Simulation summary

r²SCAN run on rhombohedral K₃Tl₃PtO₈ (potassium thallium platinum oxide) (R-3m) finished: electron effective mass = 0.58 m_e
r2SCAN+rVV10 run on tetragonal Ba₂LuS₃Br (P4/nmm) finished: electron effective mass = 0.39 m_e
r²SCAN run on monoclinic KCe₂PaO₆(O₂) (P2/m) finished: electron effective mass = 17.00 m_e
DFT-LDA run on tetragonal ZnSn₂O₃ (zinc tin oxide) (P4mm) finished: electron effective mass = 0.87 m_e
r2SCAN+rVV10 run on monoclinic Cs₄BrClF₂ (P2/m) finished: electron effective mass = 0.42 m_e
r2SCAN+rVV10 run on triclinic C₁₁H₅N₃O₄ (P-1) finished: electron effective mass = 6.20 m_e
HSE run on cassiterite (SnO₂) finished: electron effective mass = 0.23 m_e [measured: electron mass = 0.3 m_e (density-of-states)]
r²SCAN run on rhombohedral La₂H₄Se (R-3m) finished: electron effective mass = 1.10 m_e
AK13 run on trigonal MgZn₃SeTe₃ (P3m1), using the MgCd₃SeTe₃ cell parameters finished: electron effective mass = 0.24 m_e
r2SCAN+D4 run on rhombohedral LuAlH₆ (lutetium aluminum hydride) (R-3m), 6 GPa (remark: doubtful) finished: electron effective mass = 0.29 m_e
r2SCAN+rVV10 run on orthorhombic Cs₂MoSe₄ (cesium molybdenum selenide) (Pnma) finished: electron effective mass = 1.30 m_e
r2SCAN+D3(BJ) run on rhombohedral La₂Te₃ (lanthanum telluride) (R-3c) finished: electron effective mass = 0.96 m_e
r²SCAN run on monoclinic Be₃(AsO₄)₂ (C2/c) finished: electron effective mass = 0.57 m_e
r²SCAN run on Mg2MoO4(SeO3) (P21) finished: electron effective mass = 15.00 m_e
r²SCAN run on orthorhombic Na₇O₂(PO₄) (Ibam) finished: electron effective mass = 0.46 m_e
TASK run on SrZnNBr (R-3m) finished: electron effective mass = 0.25 m_e
r²SCAN run on orthorhombic Li₃AlSiO₅ (Pna2₁) finished: electron effective mass = 0.55 m_e
r2SCAN+U run on triclinic CrSiF₆ (P-1) finished: electron effective mass = 8.50 m_e
r2SCAN+D3(BJ) run on trigonal Ca₃SrNb₂O₉ (calcium strontium niobium oxide) (P-3m1) finished: electron effective mass = 0.74 m_e
vdW-DF-cx run on tetragonal Rb₄SSe (P4/mmm) finished: electron effective mass = 0.32 m_e
optB86b-vdW run on monoclinic Zr₄Pt₄PbGeSn₂ (Cm) (remark: doubtful) finished: electron effective mass = 0.88 m_e
r2SCAN+rVV10 run on C12H23BrO3 (P-1) finished: electron effective mass = 2.20 m_e
r²SCAN run on triclinic CsNbOBrCl₃ (P1) (remark: doubtful) finished: electron effective mass = 3.27 m_e
MS0 run on monoclinic C₉H₉ClO₃ (P2₁), 1.5 GPa (remark: doubtful: the k-points may have missed a band edge, or a crossing of bands) finished: electron effective mass = 6.36 m_e